Simulation summary

## monoclinic intermetallic Pd₂Au₃Sn₂ [C2/m]
r2SCAN meta-GGA results
conventional cell volume: 256.6 Å³
number of formula units Z: 2
volume per atom: 18.33 Å³

## Cu4O3 [I41/amd]
r2SCAN meta-GGA results
volume of the conventional unit cell (Z = 4): 331.0 Å³

## CsCuF6 [R-3]
B1WC results
conventional cell volume (hexagonal axes, Z = 3): 411.1 Å³
volume per atom: 17.13 Å³

## orthorhombic AgCu₂Br₃ (silver copper bromide) [Cmcm]
AM05 results
remark: doubtful: it relaxed to a cell whose proportions differ from the given one's by over 8%
volume of the unit cell: 686.2 Å³
number of atoms in the cell: 24

## trigonal intermetallic Cu₈In [P3̄1m]
r2SCAN meta-GGA results
volume of the unit cell (9 atoms): 112.8 Å³

## monoclinic Cd5 Mg1 S1 Te5 [Cm]
DFT (PBEsol) results
unit cell volume: 624.9 Å³
number of formula units Z: 2

## orthorhombic Ba₂TaP₃ (barium tantalum phosphide) [Pnma]
r2SCAN meta-GGA results
volume of the conventional unit cell: 717.8 Å³
number of formula units Z: 4

## tetragonal CaSc₂ZrN₄ (calcium scandium zirconium nitride) [I4/mmm]
r2SCAN meta-GGA results
unit cell volume (Z = 2): 196.3 Å³

## hexagonal La₂Zn₆Si₃ (lanthanum zinc silicide) [P6̄2m]
r2SCAN meta-GGA results
unit cell volume (Z = 1): 204.2 Å³

## orthorhombic AgCdInS₃ (silver cadmium indium sulfide) [C222₁]
HSE06 hybrid DFT results
unit cell volume: 600.0 Å³
number of formula units Z: 4
volume per atom: 25.00 Å³

## tetragonal Hf₂ZrSnO₈ (hafnium zirconium tin oxide) [I4̄2m]
SevenNet-0 (machine-learned potential) results
unit cell volume (Z = 2): 279.0 Å³

## BeB2C2 [Pnnm]
HSE06 hybrid DFT results
volume of the unit cell (10 atoms): 74.36 Å³
volume per atom: 7.436 Å³